Computed values

| compound | symmetry | method | C_abs/V of a small sphere in water (400–700 nm) [μm²/μm³] | C_abs/V of a small sphere in water (700–1350 nm) [μm²/μm³] |
|---|---|---|---|---|
| monoclinic ZrTaSe₄ | C2/m | r2SCAN+rVV10 | 20 | 6.6 |